crystal & space group & system & method & remark & result & expt. \\
\hline
rhombohedral MgNi4O8 & No. 166 & - & r2SCAN+U & - & root-mean-square displacement of magnesium along the c axis at 298 K 0.066 angstrom; Mg RMS displacement ⊥ c at 298 K 0.080 angstrom; root-mean-square displacement of nickel along the c axis at 298 K 0.071 angstrom; Ni RMS displacement ⊥ c at 298 K 0.051 angstrom; root-mean-square displacement of oxygen along the c axis at 298 K 0.075 angstrom; O RMS displacement ⊥ c at 298 K 0.065 angstrom & - \\
tetragonal HfPt2Zn & No. 139 & - & r²SCAN & - & average Bader charge of Hf 1.86 e; average Bader charge of Pt -1.09 e; average Bader charge of Zn 0.32 e & - \\
orthorhombic Na2NiSe2 & No. 36 & - & r²SCAN & - & volumetric mass density 4.11 g/cm³; formation energy ΔE_cp relative to the most competing phases 19 meV/atom; cohesive energy per atom 3.25 eV atom⁻¹ & - \\
Sr3GeO5 & I4/mcm & - & r²SCAN & - & shear modulus μ 53.1 GPa; Young's modulus (Y) 133 GPa; negative ratio of transverse to axial strain 0.25; volumetric mass density 5.19 g/cm³; hydrostatic bulk modulus 87.1 GPa; universal elastic anisotropy index 0.27 & - \\
rhombohedral CaIn2P2 & No. 166 & calculated at 600 K & r2SCAN+rVV10 & - & median mean free path of heat carriers 40 nm; median phonon group velocity (heat-carrying modes) 2.5 km s⁻¹; median τ of heat-carrying phonons 14 ps & - \\
cubic tin ditelluride (SnTe2) & No. 205 & - & SG4 & - & cell volume per atom 34.1 Å^3/atom & - \\
orthorhombic EuYbPd2Pb4 & No. 38 & - & r²SCAN & - & Yb 4f orbital occupancy per atom 13.8; band center ε_4f − E_F of occupied Yb states -0.30 eV; Pd 4d orbital occupancy per atom 9.3; band center ε_4d − E_F of occupied Pd states -3.12 eV; Pb 6s orbital occupancy per atom 1.5; band center ε_6s − E_F of occupied Pb states -8.69 eV & - \\
RbKPdH2 & I4mm & - & r²SCAN & - & average Bader charge of Rb 0.75 e; average Bader charge of K 0.78 e; average Bader charge of Pd -0.53 e; average Bader charge of H -0.50 e & - \\
orthorhombic chromium(III) oxide chloride (CrOCl) & No. 59 & calculated at 300 K & r2SCAN+U+rVV10 & - & single-grain lattice thermal conductivity κ_l (a axis, 100 nm grain) 25 W/m-K; lattice thermal conductivity κ_L of an individual 100 nm crystallite along the b axis 18 W/m-K; grain-interior phonon thermal conductivity parallel to c at 100 nm grain size 0.86 W/m-K & - \\
tetragonal GeSiS4 & No. 82 & - & r²SCAN & - & Froehlich coupling parameter of the electron polaron 1.17; electron polaron binding energy 51 meV; electron polaron effective mass 1.2 m_e; Frohlich coupling strength for holes 1.33; binding energy of the hole polaron 58 meV; hole-polaron mass m_pol 1.7 m_e & - \\
rhombohedral La6MoO12 & No. 148 & (3-1-21) facet & r²SCAN & - & VBM depth below vacuum 5.47 eV & - \\
tetragonal Rh2Pt6Sn & No. 136 & - & r²SCAN & - & CIELAB lightness 86; CIELAB a* (+ red, − green) 0.00; CIELAB b* 3; colour coordinate C* (CIELAB) 3 & - \\
orthorhombic Zr2RuSi2 & No. 71 & - & r2SCAN+SOC & - & average DOS within approximately ±0.2 eV of the Fermi level 0.517 states/eV per atom & - \\
trigonal LiRuF6 & No. 149 & - & r2SCAN+D3(BJ) & - & calculated VBM–CBM gap 1.83 eV & - \\
cubic Mg6MnSe8 & No. 225 & - & r²SCAN & - & principal component of the electric field gradient at the magnesium site 0.183 ×10²¹ V/m²; η_Q(Mg) 0.40; Mg quadrupolar coupling constant C_Q (absolute value) 0.881 MHz; highest zero-field quadrupole resonance frequency of the Mg nuclei 0.257 MHz; principal component of the electric field gradient at the manganese site 0.016 ×10²¹ V/m²; η_Q(Mn) 0.00 & - \\
C2H6S2 & P212121 & +3% shear strain between [100] and [010] & r2SCAN+D3(BJ) & - & m_h* (harmonic average over directions) 3.685 m_e; total energy per atom referenced to zero strain 0.249 meV/atom; stress in shear 0.121 GPa & - \\
La–Ge(100) interface & - & - & r2SCAN with HSE06 band edges & - & n-type SBH 0.22 eV; p-type SBH 0.44 eV & - \\
trigonal KLuSe2 & No. 164 & (10-10)-plane biaxial strain: +2%, cell clamped out of plane & GGA-PBEsol & - & total energy per atom referenced to zero strain 6.358 meV/atom; average in-plane normal stress (+ tensile, − compressive) 1.773 GPa & - \\
monoclinic Mg5Ni & No. 12 & - & r²SCAN & - & CIELAB lightness 90; CIELAB a* (+ red, − green) -2; CIELAB b* -1; colour coordinate C* (CIELAB) 2 & - \\
InPuO4 & Cmmm & - & r2SCAN+U & - & principal component of the electric field gradient at the indium site 7.90 ×10²¹ V/m²; η_Q(In) 0.29; In quadrupolar coupling constant C_Q (absolute value) 147 MHz; highest zero-field quadrupole resonance frequency of the In nuclei 24.4 MHz & - \\
Ca2NiCu3Sn4 & P-4m2 & - & r²SCAN & - & ⟨V_Bader⟩(Ca) 14.9 Å³; ⟨V_Bader⟩(Ni) 17.7 Å³; ⟨V_Bader⟩(Cu) 18.3 Å³; ⟨V_Bader⟩(Sn) 26.3 Å³ & - \\
largely disordered Zr3Zn gate on HfO2 & - & - & r2SCAN with HSE06 band edges & a learned potential made the glass; doubtful & p-type SBH 4.314 eV & - \\
monoclinic AgCd2GaSe4 & No. 8 & - & r2SCAN+rVV10 & - & E above hull 50 meV/atom; cohesive energy per atom 3.03 eV atom⁻¹; volumetric mass density 5.64 g/cm³ & AgCd2GaSe4 (orthorhombic wurtzite superstructure): density = 5.763 g/cm³ (calculated from lattice parameters) \\
monoclinic Ba4YbRu3O12 & No. 8 & calculated at 300 K & r²SCAN & - & single-grain lattice thermal conductivity κ_l (a axis, 100 nm grain) 1.8 W/m-K; lattice thermal conductivity κ_L of an individual 100 nm crystallite along the b axis 1.7 W/m-K; grain-interior phonon thermal conductivity parallel to c at 100 nm grain size 1.7 W/m-K & - \\